Simulation summary

Task: estimate the r2SCANh result for Ag₂BeSiTe₄ (space group I4̄, #82).
Answer: total magnetic moment 0.00 μB/formula unit

Task: estimate the rSCAN result for L10-ordered FeAu.
Answer: total magnetic moment 3.09 μB/formula unit